Calculated properties

[rev-vdW-DF2] monoclinic InSb2Te2Se2 in P2/m: volume of the conventional unit cell = 409.4 Å³, number of atoms in the cell = 14